Pt4Mg8B (Fd-3m, No. 227) by r2SCAN => interband contribution to ε2 at 0.5 eV 94, interband contribution to ε2 at 0.75 eV 94, interband contribution to ε2 at 1 eV 61, interband contribution to ε2 at 1.25 eV 32, interband contribution to ε2 at 1.5 eV 28, interband contribution to ε2 at 2 eV 20
Al15Ga4AuLa5 (I4mm, No. 107) by r2SCAN => real part of the dielectric function at 633 nm -5.2, ε2 at 633 nm 26
CuAuInAlTe4 (I-4), +1.6% biaxial strain in the (110) plane by HISS => computed E_gap 1.03 eV
ZnPdY4(331) surface (F-43m, No. 216) by r2SCAN => surface energy σ 1.17 J m⁻²
Ag5(PO4)Te (P4/nmm), holes by r2SCAN + SOC (remark: The undoped crystal's own electrons and holes change the coefficient by 10 μV/K or more up to 10¹⁹ per cm³ at 900 K, and the second set's often at heavier doping and lower temperature too. Those values hang on the gap, and on giving electrons and holes the same relaxation time. r2SCAN usually makes a gap too narrow. HSE06 gives these bands a gap of 1.37 eV) => S at carrier concentration 1e+18 cm⁻³ and T = 600 K 651 uV/K, S at carrier concentration 1e+19 cm⁻³ and T = 600 K 458 uV/K, S at carrier concentration 1e+20 cm⁻³ and T = 600 K 266 uV/K, S at carrier concentration 1e+21 cm⁻³ and T = 600 K 108 uV/K
melt-quenched amorphous Te0.52Ge0.48 by r2SCAN+rVV10 (remark: a learned potential made the glass; this method failed its lab check; its conductivities tend to be low) => thermal conductivity (Allen-Feldman, 100 K) 0.163 W/(m·K), thermal conductivity (Allen-Feldman, 150 K) 0.171 W/(m·K), thermal conductivity (Allen-Feldman, 200 K) 0.174 W/(m·K), thermal conductivity (Allen-Feldman, 250 K) 0.176 W/(m·K), thermal conductivity (Allen-Feldman, 400 K) 0.177 W/(m·K), thermal conductivity (Allen-Feldman, 500 K) 0.178 W/(m·K)
Al3Ga2La (C2/m, No. 12) by r2SCAN => unscreened Drude plasma energy 4.69 eV, minimum unscreened plasma energy over polarizations 2.62 eV, first (lowest) plasmon energy 13.77 eV, −ε′/ε″ (633 nm) 0.34, solar absorptance αs (opaque) 31 %, luminous transmittance of a 10 nm thick film 15 %
MnFe6Ge6 (P6/mmm) by MACE-MPA-0 (machine-learned potential) => E_form -0.09 eV atom⁻¹
In4ScY2La (R-3m, No. 166) by r2SCAN => σ_abs/V for a small spherical nanoparticle in water at λ = 400–700 nm 16 μm²/μm³, σ_abs/V for a small spherical nanoparticle in water at λ = 700–1350 nm 4.0 μm²/μm³
V3MoRh4 (Pmma) by r2SCAN => avg. Bader vol. (V) 9.9 Å3, avg. Bader vol. (Mo) 13.8 Å3, avg. Bader vol. (Rh) 16.7 Å3
MgZr6Bi2 (P-62m) by r2SCAN => wavelength of the reflectance dip 390 nm, reflectance R(λ_dip) 41 %
RhZr (Cmmm, No. 65) by PBEsol => density of states within about 0.4 eV of the Fermi energy 0.887 states/eV per atom
Pd5IrZr6 (Immm, No. 71) by r2SCAN => volume per atom 18.5 Å³ per atom
Cs2LiCrI6 (P-3m1), S substituting for I, 1 in 18 by PBEsol+DMFT => largest screened d-shell local moment in the paramagnetic phase 3.394 Bohr magnetons, maximum instantaneous local moment of a d shell 3.572 Bohr magnetons
BiGd2I2 (P-3m1, No. 164) by HSE06 => computed E_gap 0.00 eV
RhCaSi2 (Pnma, No. 62) by r2SCAN => avg. Bader vol. (Ca) 13.2 Å3, avg. Bader vol. (Rh) 21.2 Å3, avg. Bader vol. (Si) 18.7 Å3
RuU2C2 (I4/mmm, No. 139) by r2SCAN => bulk modulus 182 GPa
Cs2NiN4O12 (P-1, No. 2) by r2SCAN+U => energy above the hull (EAH) 0.0 meV/atom, density 3.15 g/cc
Sn2Nb6As (P-62m, No. 189) by HSE06 => E_form -0.35 eV atom⁻¹
melt-quenched amorphous Se0.58Si0.27Sb0.08As0.07 by r2SCAN+rVV10 (remark: a learned potential made the glass) => cv (harmonic, 100 K) 0.216 J/g·K, cv (harmonic, 150 K) 0.266 J/g·K, cv (harmonic, 200 K) 0.297 J/g·K, cv (harmonic, 250 K) 0.317 J/g·K, cv (harmonic, 300 K) 0.329 J/g·K, cv (harmonic, 400 K) 0.343 J/g·K
Sr2ZnPN (P21/m) by HSE06 + SOC => conductivity-to-relaxation-time ratio (undoped, most conductive direction, 900 K) 0.00085 ×10¹⁸ per Ω m s, σ2/τ (undoped, 900 K) 0.00019 ×10¹⁸ per Ω m s, undoped electrical conductivity over relaxation time along the third principal axis at 900 K 9.7e-05 ×10¹⁸ per Ω m s
Na2Er2O7B2 (P21/c, No. 14) by r2SCAN => vibrational Helmholtz energy A_vib at 50 K 83 meV/atom, vibrational Helmholtz energy A_vib at 100 K 81 meV/atom, vibrational Helmholtz energy A_vib at 200 K 72 meV/atom, vibrational Helmholtz energy A_vib at 298 K 55 meV/atom, vibrational Helmholtz energy A_vib at 600 K -28 meV/atom, vibrational Helmholtz energy A_vib at 1000 K -191 meV/atom
Ni3MgSi2 (Imm2, No. 44) by PBEsol => modulus of rigidity 67 GPa, Young modulus 176 GPa
AgBa2As (Fm-3m, No. 225) by r2SCAN+rVV10 (remark: without LO-TO splitting) => highest phonon wavenumber at q = 0 (without LO–TO splitting) 102 1/cm
Al3RhSc3Si2(10-10) surface (P-62m, No. 189), 5.7 Å film by r2SCAN+rVV10 => surface energy σ 1.77 J m⁻²
Zn3Rh2IrZr3 (P31m, No. 157) by r2SCAN => a 7.235 angstrom, lattice parameter c 3.322 angstrom
Nb3Al (triniobium aluminide) (P4/mmm, No. 123) by r2SCAN-L => volume per atom 17.5 Å³ per atom
RhNiCa2Ge4 (Amm2, No. 38) by r2SCAN => bulk modulus 76 GPa
Cs2CuAs (Cmcm) by HSE06 => computed E_gap 1.66 eV
Mo2W(001) surface (Fmmm, No. 69), top layer Mo, then W by r2SCAN => surface energy σ 3.06 J m⁻²
alpha-quartz silica (P3221, No. 154), vacancy–hafnium defect pair (V_Si–Hf_Si) by HSE06 (remark: Hf_Si–v_Si(-4) can rearrange into a lower defect; Hf_Si–v_Si(-4) has rearranged away from the named sites; Hf_Si–v_Si(-4) may not be converged; Hf_Si–v_Si can rearrange into a lower defect) => metastable E(4-/3-) - E_VBM 5.79 eV, metastable E_CBM - E(4-/3-) 2.00 eV
Nb4Cr3Ru (Pmmm) by r2SCAN => mean interband ε″ (800–2500 nm) 32